Compound; Space group; Functional; Result
monoclinic GaAlBN3; Cc; r2SCAN meta-GGA; "cell volume V (24 atoms) 215.3 Å³; volume per atom 8.970 Å³"
tetragonal W2IrPt; P4/mmm; vdW-DF-cx; "cell volume V 59.84 Å³; number of formula units Z 1; volume per atom 14.96 Å³"
Ag3ScIn2Se6; C2/m; PET-OMat-S (machine-learned potential); "cell volume V 680.3 Å³; number of formula units Z 2"
tetragonal BaYF5; P4/mmm; BLYP; cell volume V (Z = 1) 106.5 Å³
monoclinic HfTi3Si4; P21/m; PET-OMAD-S (machine-learned potential); "cell volume V 241.6 Å³; number of formula units Z 2"
orthorhombic Ba2Sr2PbTe5; Amm2; DFT (PBEsol); "cell volume V (40 atoms) 1524 Å³; volume per atom 38.10 Å³"
monoclinic Mo4S3Te2Se3; Pm; rev-vdW-DF2; "cell volume V 249.7 Å³; number of formula units Z 1; volume per atom 20.81 Å³"
monoclinic Li4Zn4AsP3; Cm; MACE-MPA-0+D3(BJ) (machine-learned potential); cell volume V (24 atoms) 361.0 Å³
monoclinic Na2ZnGeO4; Pc; r2SCANh; "cell volume V (16 atoms) 210.2 Å³; volume per atom 13.14 Å³"
monoclinic K2CAs2; C2/m; HSE06 hybrid DFT; "cell volume V 321.9 Å³; number of formula units Z 2; volume per atom 32.19 Å³"
rhombohedral Sr2MgPt3; R-3m; DFT (PBE); cell volume V (hexagonal axes, Z = 3) 381.6 Å³
orthorhombic GeSn3O8; Pmmm; SevenNet-0 (machine-learned potential); "cell volume V 142.8 Å³; number of formula units Z 1"
monoclinic Sr2CaWO6; C2/m; r2SCAN+rVV10; "cell volume V 274.7 Å³; number of formula units Z 2; volume per atom 13.74 Å³"
trigonal Pb6C5Ge; P3m1; r2SCAN+rVV10; "cell volume V (12 atoms) 244.6 Å³; volume per atom 20.38 Å³"
beta1-NiZn; -; DFT-LDA; "cell volume V 22.02 Å³; number of formula units Z 1; volume per atom 11.01 Å³"
hexagonal YScCSe; P-6m2; HSE06 hybrid DFT; "cell volume V 145.6 Å³; number of formula units Z 2"